crystal	space group	system	method	result
Ga2ScAl3N4P2	Cm	+1% biaxial strain in the (001) plane	MACE-MPA-0 (machine-learned potential)	strain energy per atom 1.497 meV atom⁻¹; half-trace of the in-plane stress tensor (compression negative) 1.601 GPa
InGa$_3$As$_3$N	Pm	+2.4% uniaxial strain along [001]	PBEsol	strain energy per atom 4.205 meV atom⁻¹; σ$_{uniaxial}$ (tensile > 0) 2.741 GPa
Cd$_2$ZnS$_2$Te	P3m1	+1.5% uniaxial strain along [1-100]	Stillinger-Weber (force field)	strain energy per atom 1.599 meV atom⁻¹; σ$_{uniaxial}$ (tensile > 0) 1.341 GPa
In$_2$BP$_3$	I$\bar{4}$m2	-1.5% biaxial strain in the (001) plane	r2SCAN	strain energy per atom 3.998 meV atom⁻¹; half-trace of the in-plane stress tensor (compression negative) -2.089 GPa
PdSiS$_3$	C2/m	-2.25% uniaxial strain along [010], other dimensions held	LDA	strain energy per atom 4.854 meV atom⁻¹; σ$_{uniaxial}$ (tensile > 0) -3.648 GPa
HfSnPtSe6	R3	-1.2% biaxial strain in the (0001) plane	rVV10	strain energy per atom 2.293 meV atom⁻¹; half-trace of the in-plane stress tensor (compression negative) -1.213 GPa
InAl$_3$N$_4$	P3m1	+1.6% biaxial strain in the (0001) plane	r2SCAN	strain energy per atom 6.901 meV atom⁻¹; half-trace of the in-plane stress tensor (compression negative) 5.931 GPa
TiNi$_5$Cu$_2$	I4/mmm	+0.8% biaxial strain in the (001) plane	PBEsol	strain energy per atom 0.593 meV atom⁻¹; half-trace of the in-plane stress tensor (compression negative) 1.293 GPa